Within HISS, monoclinic Sc3Te2S2 (space group C2/m) is found to have a conventional cell volume of 330.6 Å³ and a number of formula units Z of 2.

tetragonal ZrPbO4 (space group I4_1/a) was studied in DFT-r2SCAN, where its conventional cell volume (24 atoms) equals 292.3 Å³.

Within MACE-MPA-0 (machine-learned potential), tetragonal bismuth tantalate (BiTaO4) (space group I4_1/a) is found to have a conventional cell volume of 327.4 Å³ and a number of atoms in the cell of 24.

Within SevenNet-l3i5 (machine-learned potential), GaAl7Sb8 (space group Pmm2) is found to have a conventional cell volume of 483.6 Å³, a number of atoms in the cell of 16 and a volume per atom of 30.23 Å³.

Within vdW-DF-cx, rhombohedral CdBaO2 (space group R-3m) is found to have a conventional cell volume (hexagonal axes) of 198.8 Å³ and a number of atoms in the cell of 12.

Within r2SCAN+U, trigonal MgCeKBr6 (space group P-31c) is found to have a conventional cell volume (18 atoms) of 648.2 Å³.

Within DFT-r2SCAN, BaInO2F (space group P-6m2) is found to have a conventional cell volume of 93.70 Å³ and a number of atoms in the cell of 5.

Within PBE+D3(BJ), monoclinic BiSb3Se2S4 (space group Cm) is found to have a conventional cell volume of 498.3 Å³ and a number of atoms in the cell of 20.

Within DFT-r2SCAN, orthorhombic Mo3TiB4 (space group Amm2) is found to have a conventional cell volume of 164.2 Å³ and a number of formula units Z of 2.

BeGeSe3 (space group Cc) was studied in DFT-r2SCAN, where its conventional cell volume equals 453.2 Å³ and its number of atoms in the cell equals 20.

Within DFT-r2SCAN, PbSi5Ge6 (space group P3m1) is found to have a conventional cell volume (Z = 1) of 273.4 Å³.

WC-type NbN (space group P-6m2) was studied in DFT-PBEsol, where its conventional cell volume (Z = 1) equals 21.29 Å³ and its volume per atom equals 10.64 Å³.

TlZnI3 (space group C2/m) was studied in r2SCAN+rVV10, where its conventional cell volume equals 761.3 Å³, its number of atoms in the cell equals 20 and its volume per atom equals 38.06 Å³.

Within DFT (LDA), orthorhombic PbHfSr2O6 (space group Amm2) is found to have a conventional cell volume (Z = 2) of 282.3 Å³.

monoclinic La4SiGeBr4 (space group P2/m) was studied in r2SCAN+D3(BJ), where its conventional cell volume equals 333.7 Å³ and its number of formula units Z equals 1.

hexagonal IrZrAs (space group P-62m) was studied in PET-MAD-S 1.6 (machine-learned potential), where its conventional cell volume equals 149.5 Å³ and its number of formula units Z equals 3.

Within DFT-HSE06, MnMo2O4 (space group Ima2) is found to have a conventional cell volume (28 atoms) of 315.0 Å³ and a volume per atom of 11.25 Å³.

hexagonal InAu2Sb2 (space group P6_3/mmc) was studied in DFT-PBEsol, where its conventional cell volume equals 239.7 Å³ and its number of formula units Z equals 2.

monoclinic Pt2TaSe2S3Te (space group Cm) was studied in r2SCAN+D3(BJ), where its conventional cell volume equals 383.6 Å³, its number of atoms in the cell equals 18 and its volume per atom equals 21.31 Å³.

Within DFT (LDA), MgLi3 (space group Pm-3m) is found to have a conventional cell volume (Z = 1) of 75.62 Å³ and a volume per atom of 18.91 Å³.

Within DFT-PBE, Nb2CS MAX phase (space group P63/mmc) is found to have a conventional cell volume of 110.3 Å³ and a number of atoms in the cell of 8.

Sr2Ni2Ge (space group C2/c) was studied in DFT-r2SCAN, where its conventional cell volume equals 438.4 Å³ and its number of atoms in the cell equals 20.

Within optPBE-vdW, monoclinic TaHfTiGe6 (space group P2) is found to have a conventional cell volume of 152.8 Å³ and a number of atoms in the cell of 9.

Within DFT-r2SCAN, YRhBC (space group P4/nmm) is found to have a conventional cell volume of 105.8 Å³ and a number of atoms in the cell of 8.

In2Ga2PAs3 (space group Pmm2) was studied in r2SCAN+SOC, where its conventional cell volume equals 198.6 Å³ and its number of formula units Z equals 1.

Within DFT-r2SCAN, trigonal In3NP2 (space group P3m1) is found to have a conventional cell volume (6 atoms) of 133.1 Å³.

Li2CdSiSe3Te (space group Cm) was studied in MS2, where its conventional cell volume (16 atoms) equals 402.2 Å³ and its volume per atom equals 25.14 Å³.

Within DFT-PBEsol, rhombohedral ZnCd3SeTe3 (space group R3m) is found to have a conventional cell volume (hexagonal axes) of 743.8 Å³ and a number of atoms in the cell of 24.

CdSn3O4 (space group P4mm) was studied in PBE+D3(BJ), where its conventional cell volume (Z = 1) equals 141.0 Å³.

monoclinic KH2N (space group P2_1/m) was studied in PET-OMat-S (machine-learned potential), where its conventional cell volume equals 110.8 Å³ and its number of atoms in the cell equals 8.

tetragonal SnTi2O6 (space group I4_1/amd) was studied in r2SCAN+U, where its conventional cell volume (Z = 4) equals 440.6 Å³ and its volume per atom equals 12.24 Å³.

Sc3Pd3SbAs2 (space group P-62m) was studied in DFT-r2SCAN, where its conventional cell volume equals 162.7 Å³ and its number of formula units Z equals 1.